Computed values

ordered Cs₀.₅Rb₀.₅MgAs (No. 99) | r²SCAN | unit cell volume (6 atoms): 180.1 Å³
Be₁₅Nb₆Mn₈ (No. 225) | PBE | unit cell volume (116 atoms): 1284 Å³ | volume per atom: 11.07 Å³